Calculations on ZnTe ((110) biaxial strain, ε = -1%) with DFT (PBEsol) (remark: doubtful) yield an ε⊥ (normal to the (110) plane) of 0.902 %.